Simulation summary

tetragonal Ta₈Ni₃C in P422 (cell parameters taken from Ta₈Si₃C) was studied in PBEsol, where its lowest zone-center optical phonon frequency (negative if imaginary) equals -196.2 1/cm.

Within PET-MAD-S 1.6 (machine-learned potential), cubic cuprous hexafluorophosphate in Fm-3m is found to have a lowest zone-center optical phonon frequency (negative if imaginary) of -73.51 1/cm.

HfZrCuIn in I4/mmm (at 15 GPa) was studied in r²SCAN, where its lowest zone-center optical phonon frequency (negative if imaginary) equals 98.95 1/cm.

tetragonal LaAg₂GaS₄ in I-4 was studied in PBEsol, where its lowest zone-center optical phonon frequency (negative if imaginary) equals 24.45 1/cm, its average high-frequency dielectric constant equals 7.055 and its direction-averaged n(0) equals 2.656.

Within HISS, cubic TiOs₂Si in Fm-3m is found to have a lowest zone-center optical phonon frequency (negative if imaginary) of 219.3 1/cm.

hexagonal LaIr₃B₂ in P6/mmm was studied in PET-OMat-S (machine-learned potential), where its lowest zone-center optical phonon frequency (negative if imaginary) equals 77.81 1/cm.

trigonal PbZn₃SSe₃ in P3m1 (cell parameters taken from CdZn₃SSe₃) was studied in HSE06, where its lowest zone-center optical phonon frequency (negative if imaginary) equals -28.00 1/cm.

rhombohedral NaYIn₂Br₆ in R3 ([0001]–[11-20] shear strain: +3.6%) was studied in r²SCAN, where its lowest zone-center optical phonon frequency (negative if imaginary) equals 25.70 1/cm, its average high-frequency dielectric constant equals 3.709 and its direction-averaged n(0) equals 1.926.